Computed values

Q: What does PBEsol give for CsCl-type TiRu?
A: The elastic tensor component C44 is 92.96 GPa, the free-carrier plasma energy averaged over all directions is 4.965 eV, the direction-averaged ρλ is 14.54 10⁻¹⁶ Ω m², the polycrystalline Poisson's ratio ν (Hill average) is 0.287, the isotropic aggregate V_P is 6.669 km/s and the speed of sound (shear waves, polycrystal) is 3.645 km/s.

Task: estimate the PET-OMAD-S (machine-learned potential) result for wurtzite cadmium sulfide (P6₃mc).
Answer: elastic tensor component C44 14.49 GPa, polycrystalline Poisson's ratio ν (Hill average) 0.374, isotropic aggregate V_P 4.121 km/s, speed of sound (shear waves, polycrystal) 1.851 km/s and Debye temperature Θ_D from the average sound velocity 213.3 K
In the lab, CdS (P63mc) shows a C44 of 14.89 GPa (hexagonal (6mm), single crystal), a Poisson's ratio of 0.38 (hexagonal, polycrystal, 293 K), a longitudinal speed of sound of 4.24 km/s (wurtzite), a transverse speed of sound of 1800 m/s (hexagonal, class 6mm, piezoelectrically stiffened shear mode v4D) and a Debye temperature of 219.32 K (wurtzite, from elastic constants).